Computed values

| Formula | Symmetry | Method | Electronic heat capacity coefficient γ [mJ/(mol K²)] |
|---|---|---|---|
| HfNbRuZn | I4/mmm | PBEsol+DMFT | 7.552 |